[r2SCAN meta-GGA] Lu2ZnO4(001) surface (C2/m, No. 12), outermost layer O, subsurface Lu: outward relaxation of surface O atoms relative to the slab center = -0.07 Å
[r2SCAN with HSE06 band edges] α-Si3N4 (P31c, No. 159), P_i (remark: further charges may be stable): charge-state transition level (+3/+2) referenced to the VBM = 0.66 eV, charge-state transition level (+3/+2) under the CBM = 5.48 eV, charge-state transition level (+2/+1) referenced to the VBM = 1.98 eV, charge-state transition level (+2/+1) under the CBM = 4.16 eV, charge-state transition level (+1/0) referenced to the VBM = 2.53 eV, charge-state transition level (+1/0) under the CBM = 3.61 eV
[r2SCAN meta-GGA] Ba2Ru3O8 (C2/m, No. 12): total magnetic moment per atom = 0.00 Bohr magnetons per atom
[r2SCAN meta-GGA] NiTi3Sn2(PO4)6 (R3, No. 146), 119Sn nuclear gamma resonance (NGR) spectrum: average isomer shift relative to CaSnO3 or SnO2 = 3.74 mm/s
[r2SCAN meta-GGA] NiZnAl2 (Pnma): total magnetic moment per atom = 0.00 Bohr magnetons per atom
[r2SCAN meta-GGA] tetragonal W5Si3, at 6 GPa: cell parameter a = 9.564 Å, c-axis lattice parameter = 4.896 Å, ρ_calc = 14.88 g/cm³, mean nearest-neighbour distance = 2.493 Å, minimum first-shell distance around W = 2.448 Å, longest W bond length in the first coordination shell = 3.192 Å; vs experimental value: W5Si3 (I4/mcm) at ambient pressure: density 14.5 g/cm³; W5Si3 (W5Si3 type, I4/mcm) at ambient pressure: a = 9.645, c = 4.97 Å
[r2SCAN with HSE06 band edges] marcasite-type RuTe2, V_Ru, under the most favorable growth conditions for the defect (remark: further charges may be stable): defect formation energy at mid-gap = 0.77 eV
[r2SCAN+rVV10] C7H6ClN5Zn (P21/c): in-plane electron mass = 15 m₀, density of states effective mass for electrons = 11 m₀, effective DOS N_c (T = 300 K) = 9.4e+20 cm⁻³, gap to the next-higher conduction band = 0.00 eV, hole effective mass m_p* = 33 m₀, m_h* (∥ layers) = 35 m₀
[r2SCAN+rVV10] CaLaAsTe (R3m), at 600 K: phonon thermal conductivity along the a axis = 2.9 W/(m·K), lattice thermal conductivity κ_l in the b direction = 2.9 W/(m·K), c-axis lattice thermal conductivity = 2.2 W/(m·K)
[r2SCAN meta-GGA] RaCuO2 (Cmcm, No. 63): density of states effective mass for electrons = 9.3 m₀, effective DOS N_c (T = 300 K) = 7.2e+20 cm⁻³, energy distance to the next-lowest conduction band with the same spin orientation = 0.12 eV, hole effective mass m_p* = 1.1 m₀, density-of-states mass m_d* for holes = 4.6 m₀, valence band effective density of states N_v at 300 K = 2.5e+20 cm⁻³
[r2SCAN meta-GGA] KNaTiO3 (C2/c, No. 15): r.m.s. amplitude of vibration of potassium parallel to the a axis at 298 K = 0.138 Å, rms displacement u_rms of K along [010] at T = 298 K = 0.138 Å, u_rms of K along c at 298 K = 0.117 Å, r.m.s. amplitude of vibration of sodium parallel to the a axis at 298 K = 0.098 Å, rms displacement u_rms of Na along [010] at T = 298 K = 0.102 Å, u_rms of Na along c at 298 K = 0.105 Å
[r2SCAN+rVV10] La2IBr2 (C2/m): μ_0M_s = 0.009 T, spin polarisation at the Fermi level = 10 %
[r2SCAN meta-GGA] AgZnPS4 (Pna21), (010) surface, ending in ZnS over S: energy of filled surface states above the top of the valence band = 0.30 eV, mean in-plane tensile surface stress = 0.3 N/m
[r2SCAN+rVV10] C8H6N2O5W (P-1, No. 2): distance to the convex hull = 375 meV/atom, cohesive energy (E_coh) = 5.32 eV atom⁻¹, ρ_calc = 2.55 g/cm³, formation energy with SOC = -0.410 eV atom⁻¹
[r2SCAN meta-GGA] ScCo6Zn6 (Immm): theoretical energy band gap = 0.00 eV
[r2SCAN meta-GGA] LaMoN3 (R3c, No. 161), calculated at 300 K: percentage ratio of third-order to harmonic forces under classical thermal sampling = 14, 4ph percentage of the scattering rate of heat-carrying modes = 5, wave-like tunneling share of κ_L in percent = 9
[r2SCAN meta-GGA] Cu6Au (R-3m, No. 166): cell volume per atom = 12.4 Å³/atom
[r2SCAN+U] Bi5MnFe4O15 (P1): distance to the convex hull = 16 meV/atom, ρ_calc = 8.28 g/cm³, formation energy with SOC = -1.462 eV atom⁻¹
[r2SCAN meta-GGA] Ba2H3Br (P-3m1): elastic constant C11 = 63.4 GPa, elastic constant C12 = 21.5 GPa, elastic constant C13 = 16.9 GPa, elastic constant C33 = 50.8 GPa, elastic constant C44 = 18.7 GPa, elastic constant C14 = 8.8 GPa
[r2SCAN meta-GGA] Ba2Fe2OSe2F2 (I4/mmm): band gap pressure coefficient = -7.2 meV/GPa, theoretical dE_g/d ln V = 0.48 eV, theoretical change in the smallest direct energy gap per unit volumetric strain = 0.48 eV, logarithmic derivative of the magnetic moment with respect to volume = 0.09, bulk modulus −V(∂P/∂V) = 66.7 GPa
[HSE06 hybrid DFT] NaLaSeS (R3m, No. 160): theoretical E_g (direct) = 3.61 eV, theoretical fundamental gap including spin–orbit effects = 3.00 eV
[DD-RSH-CAM] RbAuS2O8 (P-1, No. 2), neutral Au_i, 36-site supercell: theoretical HOMO-LUMO energy gap ΔE_HL = 4.722 eV, M_tot per cell = 1 μ_B, max. atomic spin moment m_s = 0.632 μ_B
[r2SCAN meta-GGA] LaPdCuAl5 (Imm2, No. 44): v_F,rms = 0.66 ×10⁶ m/s, electron–phonon coupling-weighted log-average phonon energy ħω_log = 17 meV, ħω̄_2 = 22 meV, product λ⟨ω²⟩ of electron-phonon coupling strength and mean-square phonon energy = 180 meV², λ-weighted median phonon energy = 17 meV, ħω_max = 52 meV
[DFT (PBEsol)] Cu2ZnGeSTe3 (Cm): average DOS within approximately ±0.2 eV of the Fermi level = 0.077 states/eV per atom
[r2SCAN+rVV10 with HSE06 band edges] 3R-WS2 (R3m, No. 160), S_W: zero-phonon energy for electron capture at a centre of charge 0 = 0.86 eV, relaxation energy for electron capture in charge state 0 = 0.03 eV, peak photon energy emitted if electron capture by the 0 charge state is radiative = 0.83 eV, PL band width W(300 K) for electron capture by the 0 state = 0.09 eV
[r2SCAN meta-GGA] Fe2Pt2Cu3Ni3 (Pm, No. 6) (remark: doubtful: it includes the strain energy of another functional's geometry): ΔH_f = 0.02 eV atom⁻¹
[r2SCAN+rVV10] Cu3Ga2P4 (Pm, No. 6): cell volume per atom = 17.1 Å³/atom
[r2SCAN meta-GGA] Y6GaAs2Se3 (C2/m, No. 12): elastic constant C44 = 75.2 GPa, elastic constant C55 = 43.9 GPa, elastic constant C66 = 38.7 GPa, elastic constant C15 = 14.8 GPa, elastic constant C25 = -8.8 GPa, elastic constant C35 = -5.8 GPa
[r2SCAN and HSE06] Gd2HfO5 (Cmcm, No. 63): highest LO frequency of the IR-active modes = 758 cm^-1
[r2SCAN+rVV10] Cs(NH3)OH (P2_1/c, No. 14): elastic constant C44 = 14.0 GPa, elastic constant C55 = 13.1 GPa, elastic constant C66 = 16.2 GPa, elastic constant C15 = 0.8 GPa, elastic constant C25 = -0.1 GPa, elastic constant C35 = 0.2 GPa
[r2SCAN+SOC] MgSb2Te4 (R-3m, No. 166), n-type carriers (remark: The undoped crystal's own electrons and holes change the coefficient by 10 μV/K or more up to 10¹⁸ per cm³ at 600 K and up to 10¹⁹ at 900 K, and the second set's often at heavier doping and lower temperature too. Those values hang on the gap, and on giving electrons and holes the same relaxation time. r2SCAN usually makes a gap too narrow. HSE06 gives these bands a gap of 0.48 eV): absolute Seebeck coefficient S(T = 900 K) at doping level N = 1e+18 cm⁻³ = -180 μV/K, absolute Seebeck coefficient S(T = 900 K) at doping level N = 1e+19 cm⁻³ = -338 μV/K, absolute Seebeck coefficient S(T = 900 K) at doping level N = 1e+20 cm⁻³ = -274 μV/K, absolute Seebeck coefficient S(T = 900 K) at doping level N = 1e+21 cm⁻³ = -130 μV/K
[r2SCAN with HSE06's shift] Hf-Zr-O-N glass (cation ratio Hf:Zr = 68:32, N/(N+O) = 0.41) (remark: a learned potential made the glass): theoretical optical band gap (Tauc) = 3.300 eV, n(633 nm) = 2.437